First-principles data

| formula | space group | method | ρ_calc [g/cc] | formation energy with respect to competing phases [meV/atom] | cohesive energy [eV atom⁻¹] |
|---|---|---|---|---|---|
| LiLaS2 | P3m1, #156 | r2SCAN+rVV10 | 3.46 | 87 | 5.07 |